Calculated properties

Within PBE, zinc-blende ZnSe is found to have a unit cell volume of 188.8 Å³ and a number of formula units Z of 4.

Within r2SCAN, β-ZnMoO$_{4}$ is found to have a volume of the conventional unit cell of 130.8 Å³, a number of atoms in the cell of 12 and a volume per atom of 10.90 Å³.

Within r2SCAN, Fr2NiF4 (I4/mmm) is found to have a unit cell volume of 355.3 Å³ and a number of atoms in the cell of 14.

β-tin Ge was studied in MACE-MPA-0 (machine-learned potential), where its cell volume equals 78.51 Å³, its number of atoms in the cell equals 4 and its volume per atom equals 19.63 Å³.